DFT results

The (10-10) surface of RuCoCu (P-3m1) (8.9 Å film) was studied in DFT-PBEsol, where its mean nearest-neighbour (NN) spacing equals 2.443 Å, its distance between the top and bottom atomic planes of the slab equals 7.883 Å and its smallest interatomic separation equals 2.302 Å.
Within HSE06 + spin-orbit coupling, Cr1 P2 (C2/m) is found to have an intrinsic thermopower along the third most conductive direction at 300 K of -1 uV/K, an intrinsic thermopower along the third most conductive direction at 600 K of -4 uV/K and an intrinsic thermopower along the third most conductive direction at 900 K of -8 uV/K.
Within DFT-r2SCAN, I4 K2 Mo1 O14 (C2/c) is found to have a per-atom electron population of the occupied O(2p) states of 4.9 and an occupied O 2p band centre relative to the VBM of -2.12 eV.
Co1 O2 (C2/m) was studied in r²SCAN+U+rVV10, where its magnetic moment per atom equals 0.00 Bohr magnetons per atom.
CoRh5 (Pmmm) was studied in DFT-r2SCAN, where its mean Bader atomic volume of cobalt equals 10.4 Å^3 and its mean Bader atomic volume of rhodium equals 14.0 Å^3.
Sr2Rh3CuGa4 (P-4m2) was studied in DFT-r2SCAN, where its per-atom electron population of the occupied Ga(4p) states equals 2.2 and its centroid of the occupied Ga 4p PDOS (E<sub>F</sub> = 0) equals -2.81 eV.
Within r²SCAN+rVV10, InSe (C2/c) is found to have an E<sub>f</sub> of -0.53 eV per atom. When InSe (phase not stated) is measured, the formation enthalpy is -28 kcal/mol (298 K).
A defect pair of a Ga substitutional on In and an O monovacancy (GaIn–VO) in bixbyite In<sub>2</sub>O<sub>3</sub> (Ia-3) was studied in DFT-r2SCAN, where its E<sub>b</sub> (positive if bound) for Ga<sub>In</sub><sup>×</sup> + V<sub>O</sub><sup>••</sup> → (Ga<sub>In</sub>–V<sub>O</sub>)<sup>••</sup> equals 0.49 eV.
Within DFT-r2SCAN, BaZn2Sn2O7 (I4/mmm) (remark: without LO-TO splitting) is found to have a highest optical phonon frequency at Γ of 736 cm^-1.
Within DFT-PBEsol, Sn substituting for In in Au2Zn2In (I4/mmm) (1 in 5) is found to have a substitution energy E<sub>sub</sub> of -0.03 eV.
Within r²SCAN+rVV10, Cl6 Hg1 Pu1 Rb2 (P-1) is found to have an atomic volume of 33.1 Å^3/atom.
Al4 Ni3 Ru1 (P4/mmm) was studied in DFT-r2SCAN, where its E<sub>f</sub> equals -0.70 eV per atom.
Ag1 Sb3 Ti5 (P6<sub>3</sub>/mcm) was studied in DFT-r2SCAN, where its G-modulus equals 60.7 GPa, its tensile modulus equals 154 GPa, its Poisson's ratio (μ) equals 0.27, its volumetric mass density equals 7.18 g/cm3 and its bulk modulus B equals 111 GPa.
B3 Na2 O8 Sb1 (P2<sub>1</sub>/c) was studied in DFT-r2SCAN, where its elastic constant C<sub>44</sub> equals 20.3 GPa, its elastic constant C<sub>55</sub> equals 39.9 GPa, its elastic constant C<sub>66</sub> equals 37.3 GPa, its elastic constant C<sub>15</sub> equals 30.1 GPa, its elastic constant C<sub>25</sub> equals 3.3 GPa and its elastic constant C<sub>35</sub> equals 17.8 GPa.
Ca2AuZn4Si3 (P-4m2) was studied in DFT-r2SCAN, where its per-atom electron population of the occupied Au(5d) states equals 9.7, its centroid of the occupied Au 5d PDOS (E<sub>F</sub> = 0) equals -5.07 eV, its per-atom electron population of the occupied Zn(3d) states equals 10, its centroid of the occupied Zn 3d PDOS (E<sub>F</sub> = 0) equals -7.82 eV, its per-atom electron population of the occupied Si(3p) states equals 4.0 and its centroid of the occupied Si 3p PDOS (E<sub>F</sub> = 0) equals -3.06 eV.
Within PET-OMat-S (machine-learned potential), Mg1 Sr2 Te3 (P-3m1) is found to have a lowest ω<sub>opt</sub>(Γ) (< 0 if imaginary) of 57.34 cm^-1, an isotropic average of the lattice thermal conductivity tensor at 300 K of 1.761 W/m·K, an in-plane (⊥ c) lattice thermal conductivity at 300 K of 1.564 W/m·K, a c-axis component of the lattice thermal conductivity tensor at 300 K of 2.155 W/m·K and an isotopically pure lattice thermal conductivity κ<sub>pure</sub> at 300 K, averaged over x, y and z of 1.776 W/m·K.
Within r²SCAN+rVV10, amorphous Hf70Y30 oxide (remark: a learned potential made the glass; this method failed its lab check; its conductivities tend to be low) is found to have a thermal conductivity at 600 K from Allen-Feldman theory of 0.990 W/m·K.
Within r²SCAN+rVV10, F4 Ga1 H1 (C2/c) is found to have an E<sub>f</sub> of -2.46 eV per atom.
Within DFT-r2SCAN, La3 Pd3 Si1 (C2/m) is found to have an average net Bader charge per La atom of 1.40 e, an average net Bader charge per Pd atom of -1.27 e and an average net Bader charge per Si atom of -0.38 e.
A neutral Te monovacancy (VTe) in Mo1 Se1 Te1 (P6<sub>3</sub>mc) (24 atoms per supercell, pure elements as reference) was studied in rSCAN (remark: doubtful: it includes the strain energy of another functional's geometry), where its defect formation enthalpy ΔH<sub>f</sub> equals 2.43 eV.
Bi1 K7 O2 (Cmmm) was studied in r²SCAN+rVV10, where its average net Bader charge per K atom equals 0.73 e, its average net Bader charge per Bi atom equals -2.04 e and its average net Bader charge per O atom equals -1.53 e.
Within r²SCAN+rVV10, Al1 In1 S3 (P2<sub>1</sub>/m) is found to have a calculated band gap E<sub>g</sub> of 2.18 eV.
Within DFT-r2SCAN, tetragonal Mo2B (I4/mcm) is found to have an ε<sub>2</sub>^inter(3 eV) of 22 and an ε<sub>2</sub>^inter(5 eV) of 15.
Within DD-RSH-CAM, Ba2NF (R-3m) (at 2 GPa) is found to have a calculated band gap E<sub>g</sub> of 2.51 eV.